DFT results

crystal, symmetry, theory, result
Ca5Ge2As2, Cmce, r²SCAN+rVV10, 4s orbital population per Ge atom (occupied states) 1.6; mean energy of the filled germanium 4s states measured from the valence band edge -8.04 eV; 4p orbital population per Ge atom (occupied states) 3.6; mean energy of the filled germanium 4p states measured from the valence band edge -1.87 eV; 4s orbital population per As atom (occupied states) 1.8; mean energy of the filled arsenic 4s states measured from the valence band edge -9.75 eV
Rb3GaPb4, Pmmn, r²SCAN, 6s orbital population per Pb atom (occupied states) 1.7; occupied Pb 6s band centre relative to EF -8.60 eV; 6p orbital population per Pb atom (occupied states) 2.7; occupied Pb 6p band centre relative to EF -2.19 eV